Simulation summary

formula	symmetry	case	method	remark	result
ordered Sn0.5Ge0.5S0.25Te0.75	R3m, #160	+1.5% biaxial strain in the (0001) plane	DFT-PBEsol	-	E_strained − E_unstrained 3.105 meV/atom; mean in-plane stress σ∥ (positive = tensile) 1.224 GPa
AsCa2MgP	Cmc21, #36	-	DFT-r2SCAN	-	root-mean-square displacement of Ca along one axis at 298 K 0.104 angstrom; root-mean-square displacement of Mg along one axis at 298 K 0.096 angstrom; root-mean-square displacement of As along one axis at 298 K 0.088 angstrom; root-mean-square displacement of P along one axis at 298 K 0.095 angstrom
Cl7CsTi2	P21/m, #11	at 600 K	r2SCAN+U+rVV10	-	upper cut-off frequency enclosing 50% of the integrated spectral thermal conductivity κ(ω) for 100 nm grains 35 1/cm; upper cut-off frequency enclosing 90% of the integrated spectral thermal conductivity κ(ω) for 100 nm grains 299 1/cm
C20H20Cl2MnN4O2	P-1, #2	-	r2SCAN+rVV10	-	mean atomic volume 9.7 Å3/atom
Ti(10-10) (P63/mmc) on top of Ca3PN(110) (Pm-3m)	-	-	r2SCAN+rVV10	this method failed a lab check: work of separation	work of separation per unit area 1.83 J m-2
RhRu3	Pmm2, #25	-	DFT-r2SCAN	-	colour parameter L* 88; CIE a* -2; CIE 1976 b* coordinate 0.00; C*ab 2
beta-Ga2O3	C2/m	N on O's site next to S on O's site	DFT-HSE06	N_O–S_O(+5) may not be converged; the host may rearrange around N_O–S_O(+5)	(+5/+3) CTL above the VBM 0.97 eV; (+5/+3) CTL below the CBM 3.21 eV
Hf3Si2 in contact with CdTe(001)	-	-	r2SCAN with HSE06 band edges	this method failed a lab check: a barrier's change between two contacts on one III–V crystal; this method failed a lab check: a barrier's change between two nitrides or other such compounds on Si or Ge	barrier height ΦBn 0.49 eV; barrier height ΦBp 0.76 eV